Simulation summary

TiSn7O16 (No. 71), Mg(i) defect by the study of a defect (r2SCAN, against HSE06's band edges, with one trapped carrier's self-interaction removed) → formation energy of the defect with the Fermi level at mid-gap, under growth conditions that favour it -0.23 eV, interstitial formation energy at mid-gap (elemental reference) -3.67 eV
Bi2TeO6 (No. 64), Sn(Te) defect by the study of a defect (r2SCAN, against HSE06's band edges, with one trapped carrier's self-interaction removed) → formation energy of the defect with the Fermi level at mid-gap, under growth conditions that favour it 1.71 eV
Mg2Ge2As3P (C2), interstitial Se by the study of a defect (r2SCAN, against HSE06's band edges) → formation energy of the defect with the Fermi level at mid-gap, under growth conditions that favour it 2.86 eV, interstitial formation energy at mid-gap (elemental reference) 1.16 eV
La3InO6 (Cmc21), interstitial N by the study of a defect (r2SCAN, against HSE06's band edges) → formation energy of the defect with the Fermi level at mid-gap, under growth conditions that favour it 4.57 eV, interstitial formation energy at mid-gap (elemental reference) 3.54 eV
ZrSnO4 (No. 65), Cu(i) defect by the study of a defect (r2SCAN, against HSE06's band edges) → formation energy of the defect with the Fermi level at mid-gap, under growth conditions that favour it 0.96 eV, interstitial formation energy at mid-gap (elemental reference) 0.96 eV
YAgS2 (No. 166), P(S) defect by the study of a defect (r2SCAN, against HSE06's band edges) → formation energy of the defect with the Fermi level at mid-gap, under growth conditions that favour it 3.01 eV
Ag2HgGeSeS3 (Cm), Cd on Ag's site by the study of a defect (r2SCAN, against HSE06's band edges) → formation energy of the defect with the Fermi level at mid-gap, under growth conditions that favour it 0.03 eV
LiCuI2 (No. 122), Te(I) defect by the study of a defect (r2SCAN, against HSE06's band edges) → formation energy of the defect with the Fermi level at mid-gap, under growth conditions that favour it 0.63 eV
Zr2O2SeS (P21), interstitial H by the study of a defect (r2SCAN+rVV10, against HSE06's band edges) → formation energy of the defect with the Fermi level at mid-gap, under growth conditions that favour it 1.44 eV
GeSiO4 (P3121), Ga on Si's site by the study of a defect (r2SCAN, against HSE06's band edges, with one trapped carrier's self-interaction removed) → formation energy of the defect with the Fermi level at mid-gap, under growth conditions that favour it 1.23 eV
MgB9N (No. 166), P(N) defect by the study of a defect (r2SCAN, against HSE06's band edges) → formation energy of the defect with the Fermi level at mid-gap, under growth conditions that favour it 1.74 eV, defect formation energy at mid-gap on the lowest-energy site under the most favorable growth conditions 1.74 eV
NaAgCl2 (No. 166), Cd(Ag) defect by the study of a defect (r2SCAN, against HSE06's band edges, with one trapped carrier's self-interaction removed) → formation energy of the defect with the Fermi level at mid-gap, under growth conditions that favour it 0.68 eV
Y3IrO6 (No. 148), Fe(Ir) defect by the study of a defect (r2SCAN, against HSE06's band edges) → formation energy of the defect with the Fermi level at mid-gap, under growth conditions that favour it -0.65 eV
monoclinic LaTaO4 (No. 14), vanadium substitutional on tantalum by the study of a defect (r2SCAN, against HSE06's band edges) → formation energy of the defect with the Fermi level at mid-gap, under growth conditions that favour it 1.47 eV